DFT results

formula	symmetry	case	theory	result
trigonal Y2Au6Al	P-3m1	-	r2SCAN	mean Bader basin volume (Y) 15.2 Å³; mean Bader basin volume (Au) 23.9 Å³; mean Bader basin volume (Al) 6.4 Å³
hexagonal HfTiInC	P-6m2	-	r2SCAN	field gradient Vzz (Hf) 14.2 ×10²¹ V/m²; field gradient's asymmetry (Hf) 0.00; quadrupole coupling size (Hf) 1155 MHz; highest NQR line (Hf) 247 MHz; field gradient Vzz (Ti) 2.11 ×10²¹ V/m²; field gradient's asymmetry (Ti) 0.00
trigonal CdFe2I2Br6	P-3	-	r2SCAN+U+rVV10	electrons per atom (filled shells, Cd 4d) 10; band centre from the valence band top (filled shells, Cd 4d) -8.15 eV; electrons per atom (filled shells, Fe 3d) 6.0; band centre from the valence band top (filled shells, Fe 3d) -5.84 eV; electrons per atom (filled shells, I 5p) 5.3; band centre from the valence band top (filled shells, I 5p) -1.33 eV
rhombohedral CaZrN2	R-3m	-	WC	lowest optical phonon at the zone centre (negative if imaginary) 147.8 cm⁻¹
triclinic Ag3(PO4)2	P-1	-	r2SCAN	elastic constant (C44) 24.9 GPa; elastic constant (C55) 21.0 GPa; elastic constant (C66) 42.0 GPa; elastic constant (C14) -9.8 GPa; elastic constant (C15) 18.6 GPa; elastic constant (C16) -8.5 GPa
tetragonal MgHf3Pd4	P4/mmm	-	r2SCAN	volume 18 Å³ per atom
cubic FePtRhGe	F-43m	-	MS-PBEl	density of states within about 0.2 eV of the Fermi level 0.942 states/eV per atom; mean Fermi velocity 3.116 10⁵ m/s; spin polarisation near the Fermi level -27.14 %; largest spin moment on one atom 3.054 μB
monoclinic Pd2Ag5	C2/m	neutral palladium-on-silver antisite (Pd(Ag)) (site 1 of 3), in the silver-rich limit, using a cell of 28 atoms	PET-MAD-S 1.6 (machine-learned potential)	formation energy 0.3 eV
orthorhombic InGa2AlAs4	Pmm2	biaxially strained by +2.4% in the (100) plane	SevenNet-0 (machine-learned potential)	lowest optical phonon at the zone centre (negative if imaginary) 52.00 cm⁻¹
tetragonal Cu5MnO4	P4/mmm	-	r2SCAN+U	volume 13 Å³ per atom
Ru2Si3	Pbcn	-	r2SCAN	formation energy -0.6 eV per atom
Rh4ZnB3	Pmmm	-	r2SCAN	interband ε2 (0.5 eV) 55; interband ε2 (0.75 eV) 33; interband ε2 (1 eV) 24; interband ε2 (1.25 eV) 20; interband ε2 (1.5 eV) 18; interband ε2 (2 eV) 14